r2SCAN+rVV10 gives In6GaBi2 (Amm2) a states at the Fermi level per eV per atom of its element (In 5s) of 0.14, a states at the Fermi level per eV per atom of its element (In 5p) of 0.28, a states at the Fermi level per eV per atom of its element (Ga 4s) of 0.11, a states at the Fermi level per eV per atom of its element (Ga 4p) of 0.30, a states at the Fermi level per eV per atom of its element (Bi 6s) of 0.041 and a states at the Fermi level per eV per atom of its element (Bi 6p) of 0.46.
r²SCAN predicts that hexagonal Hf4SnPN2 (P-6m2, hexagonal) has a states at the Fermi level per eV per atom of its element (Hf 5d) of 0.39, a states at the Fermi level per eV per atom of its element (Sn 5s) of 0.028, a states at the Fermi level per eV per atom of its element (Sn 5p) of 0.22, a states at the Fermi level per eV per atom of its element (P 3p) of 0.062 and a states at the Fermi level per eV per atom of its element (N 2p) of 0.068.
r²SCAN gives orthorhombic Mn2C (Pnnm, orthorhombic) a states at the Fermi level per eV per atom of its element (Mn 3d) of 0.55 and a states at the Fermi level per eV per atom of its element (C 2p) of 0.11.
r²SCAN gives monoclinic chromium tetraphosphide (CrP4) (Cc, monoclinic) a states at the Fermi level per eV per atom of its element (Cr 3d) of 0.78 and a states at the Fermi level per eV per atom of its element (P 3p) of 0.083.
r²SCAN predicts that hexagonal Ti2SbN (P6_3/mmc, hexagonal) has a states at the Fermi level per eV per atom of its element (Ti 3d) of 0.70, a states at the Fermi level per eV per atom of its element (Sb 5s) of 0.015, a states at the Fermi level per eV per atom of its element (Sb 5p) of 0.31 and a states at the Fermi level per eV per atom of its element (N 2p) of 0.071.
r²SCAN predicts that monoclinic Ce2Pd4In5 (P2_1/m, monoclinic) has a states at the Fermi level per eV per atom of its element (Ce 5d) of 0.76, a states at the Fermi level per eV per atom of its element (Ce 4f) of 0.36, a states at the Fermi level per eV per atom of its element (Pd 4d) of 0.17, a states at the Fermi level per eV per atom of its element (In 5s) of 0.061 and a states at the Fermi level per eV per atom of its element (In 5p) of 0.35.
r2SCAN+rVV10 predicts that hexagonal La6MnSb2 (P-62m, hexagonal) has a states at the Fermi level per eV per atom of its element (La 5d) of 0.67, a states at the Fermi level per eV per atom of its element (La 4f) of 0.066, a states at the Fermi level per eV per atom of its element (Mn 3d) of 0.27, a states at the Fermi level per eV per atom of its element (Sb 5s) of 0.006 and a states at the Fermi level per eV per atom of its element (Sb 5p) of 0.11.
r²SCAN gives RuIr (Pmmn) a states at the Fermi level per eV per atom of its element (Ru 4d) of 0.86 and a states at the Fermi level per eV per atom of its element (Ir 5d) of 0.74.
r²SCAN gives monoclinic Sc4AsSe2S (P2/m, monoclinic) a states at the Fermi level per eV per atom of its element (Sc 3d) of 0.85, a states at the Fermi level per eV per atom of its element (As 4s) of 0.004, a states at the Fermi level per eV per atom of its element (As 4p) of 0.060, a states at the Fermi level per eV per atom of its element (Se 4p) of 0.072 and a states at the Fermi level per eV per atom of its element (S 3p) of 0.035.
r²SCAN gives orthorhombic La2CuPuS5 (Cmc2_1, orthorhombic) a states at the Fermi level per eV per atom of its element (La 5d) of 0.007, a states at the Fermi level per eV per atom of its element (La 4f) of 0.002, a states at the Fermi level per eV per atom of its element (Cu 3d) of 0.024, a states at the Fermi level per eV per atom of its element (Pu 6d) of 0.007, a states at the Fermi level per eV per atom of its element (Pu 5f) of 0.21 and a states at the Fermi level per eV per atom of its element (S 3p) of 0.011.
r²SCAN gives cubic ScPdCu4 (F-43m, cubic) a states at the Fermi level per eV per atom of its element (Sc 3d) of 1.47, a states at the Fermi level per eV per atom of its element (Pd 4d) of 0.13 and a states at the Fermi level per eV per atom of its element (Cu 3d) of 0.20.
r²SCAN gives La5Sc (Cmmm) a states at the Fermi level per eV per atom of its element (La 5d) of 0.92, a states at the Fermi level per eV per atom of its element (La 4f) of 0.12 and a states at the Fermi level per eV per atom of its element (Sc 3d) of 1.09.